Calculated properties

formula & space group & functional & remark & net magnetic moment [μB/formula unit] \\
\hline
Fe₂S₂Se & C2/m & r2SCAN+rVV10 & - & 0.00 \\
Ag₂AsBaSn & I4mm & r2SCAN+rVV10 & - & 0.00 \\
L21 Cu₂InLu & - & DFT-PBEsol & - & 0.00 \\
CoHfLaSi & P4/nmm & DFT-r2SCAN & - & 0.00 \\
AgCl₆CsPd & F4̄3m & DFT-HSE06 & - & 0.00 \\
CoGaMn₂N & P4/mmm & DFT-PBEsol & another spin order may be lower & 2.66 \\
TaNi3Pt4 & I4/mmm & DFT-r2SCAN & the magnetic order is undecided & 0.00 \\
CoF₈Y₂ & C2/m & r2SCAN+U & - & 3.00 \\
BiBr₆CsTl₂ & P2₁/c & r2SCAN+rVV10 & - & 0.00 \\
NO₅Sc₈ & P4/mmm & DFT-PBEsol & - & 0.00 \\
CrNaO₄Ti & P2/m & DFT (LDA) & - & 0.00 \\
AgAl₃Fe₂O₈ & R3m & DFT-r2SCAN & - & 0.00 \\